Compound, Symmetry, Theory, Remark, Bulk over shear modulus, Longitudinal sound speed [km/s], Transverse sound speed [km/s], Mean sound speed [km/s], Debye temperature [K], Minimum lattice thermal conductivity [W/(m K)]
SrHg, Pm-3m, r2SCAN, "metallic, and in good metals electrons carry most of the heat", 1.85, 2.71, 1.52, 1.69, 160, 0.32
Rh5PtGa6, Immm, r2SCAN, "metallic, and in good metals electrons carry most of the heat", 3.00, 5.13, 2.46, 2.77, 344, 0.97